Calculated properties

phenacite-type germanium nitride
functional: r2SCAN meta-GGA
electron occupation of the 4s subshell per germanium atom: 0.8
occupied Ge 4s band centre relative to the VBM: -10.02 eV
electron occupation of the 4p subshell per germanium atom: 1.2
occupied Ge 4p band centre relative to the VBM: -4.83 eV
electron occupation of the 2p subshell per nitrogen atom: 4.4
occupied N 2p band centre relative to the VBM: -3.51 eV